Simulation summary

the (0001) 3R-Nb2CS2 surface (terminated by S over Nb) was studied in r²SCAN+rVV10, where its surface formation energy equals 0.21 J m⁻².